| formula | space group | method | result |
|---|---|---|---|
| Ti2C | R-3m | r²SCAN | cell volume (hexagonal axes, Z = 3) 118.8 Å³ |
| AgCuSn2 | Pmm2 | PET-MAD-S 1.6 (machine-learned potential) | unit cell volume (4 atoms) 84.93 Å³ |
| BiNaS2 | Pm | HSE06 | conventional cell volume (Z = 2) 193.2 Å³; volume per atom 24.15 Å³ |
| ordered NiZr0.625Ti0.375 | I4/mmm | r²SCAN | cell volume 486.1 Å³; number of atoms in the cell 32; volume per atom 15.19 Å³ |
| Al2AsPO8 | I-4 | MACE-MPA-0 (machine-learned potential) | unit cell volume (Z = 4) 811.1 Å³; volume per atom 16.90 Å³ |
| GaPtSi | F-43m | r²SCAN | unit-cell volume (Z = 4) 199.7 Å³; volume per atom 16.64 Å³ |
| La2O2(CO3) | C2 | r2SCAN+rVV10 | unit cell volume (16 atoms) 225.9 Å³; volume per atom 14.12 Å³ |
| Ir5Ta | P2/m | PET-OMat-S (machine-learned potential) | unit-cell volume 89.87 Å³; number of atoms in the cell 6; volume per atom 14.98 Å³ |